Computed values

| Compound | Space group | Method | Result |
|---|---|---|---|
| F12Pb4Rb3 | Im-3 | r2SCAN | volume of the unit cell (38 atoms) 816.2 Å³ |
| Cd4Ni2Pt | R-3m | PBEsol | volume of the unit cell (hexagonal axes, 21 atoms) 389.0 Å³ |
| CrF6HgLi | P-31c | PBE+U | volume of the unit cell 236.5 Å³; number of formula units Z 2 |
| Si | - | r2SCAN | volume of the unit cell 161.8 Å³; number of atoms in the cell 8 |
| K2O21V8 | C2/m | r2SCAN | volume of the unit cell 793.0 Å³; number of atoms in the cell 62 |
| BaHf2N5Sc2 | R-3m | r2SCAN | volume of the unit cell (hexagonal axes, Z = 3) 390.6 Å³ |
| CoIr2Mn | P4/mmm | PBEsol | volume of the unit cell (4 atoms) 49.77 Å³ |
| CaPRh | I4_1md | r²SCAN+rVV10 | volume of the unit cell (Z = 4) 226.4 Å³ |
| CuInSiS4 | I-4 | r2SCAN | volume of the unit cell (14 atoms) 304.6 Å³ |
| Bi2S2Sb | C2/m | LAK | volume of the unit cell 630.9 Å³; number of formula units Z 4 |
| C40 Si2V | P6_422 | r²SCAN+rVV10 | volume of the unit cell 112.0 Å³; number of atoms in the cell 9 |
| GeO8SiSn2 | Immm | PBE | volume of the unit cell 259.2 Å³; number of formula units Z 2; volume per atom 10.80 Å³ |
| Gd15Cu16VO48 | R3 | HSE06 | volume of the unit cell (hexagonal axes) 2630 Å³; number of atoms in the cell 240 |
| Ta2W | I4/mmm | r2SCAN | volume of the unit cell 103.4 Å³; number of atoms in the cell 6 |
| LaPaS3 | Pnma | r2SCAN | volume of the unit cell (20 atoms) 477.6 Å³; volume per atom 23.88 Å³ |
| CuGa2MnRh2Ti2 | P-4m2 | mBEEF | volume of the unit cell 106.8 Å³; number of atoms in the cell 8; volume per atom 13.35 Å³ |
| HgZn2TeSe2 | Imm2 | PBEsol | volume of the unit cell (12 atoms) 313.6 Å³ |
| Au2NiSn | Fm-3m | r2SCAN | volume of the unit cell 270.0 Å³; number of formula units Z 4 |
| PbTe | P6_3/mmc | r²SCAN+rVV10 | volume of the unit cell 169.4 Å³; number of formula units Z 2 |
| Na3Sr2SbO6 | Fddd | r2SCAN | volume of the unit cell (96 atoms) 1324 Å³ |
| C4HfMo2Ta | R-3m | r2SCAN | volume of the unit cell (hexagonal axes) 264.2 Å³; number of atoms in the cell 24; volume per atom 11.01 Å³ |
| F6HgMnRb | Imma | PBE+U | volume of the unit cell 605.9 Å³; number of atoms in the cell 36 |
| CsTaCl3 | P63/mmc | PBEsol | volume of the unit cell 263.8 Å³; number of formula units Z 2 |
| AgCuInGaTe4 | I-4 | HSE06 | volume of the unit cell (Z = 2) 490.9 Å³; volume per atom 30.68 Å³ |
| Ni9In7Se4 | R-3m | r²SCAN+rVV10 | volume of the unit cell (hexagonal axes, Z = 3) 998.4 Å³ |
| CNV2 | Amm2 | SOGGA | volume of the unit cell (Z = 6) 222.3 Å³; volume per atom 9.261 Å³ |
| BaCl8Fe2 | I-4 | r²SCAN+rVV10 | volume of the unit cell (Z = 2) 634.9 Å³ |
| Cl6Fr2InK | Fm-3m | r2SCAN | volume of the unit cell 1336 Å³; number of atoms in the cell 40 |
| ordered WS1.75Se0.25 | P3m1 | PET-OMat-S+D3(BJ) (machine-learned potential) | volume of the unit cell (12 atoms) 214.9 Å³ |
| NiAl | P-6m2 | PET-OMat-S (machine-learned potential) | volume of the unit cell 25.01 Å³; number of atoms in the cell 2 |
| I10KLiSn4 | I422 | PBEsol | volume of the unit cell 1118 Å³; number of formula units Z 2 |
| As2PbSb2SnZn2 | C2 | r2SCAN | volume of the unit cell (16 atoms) 464.9 Å³ |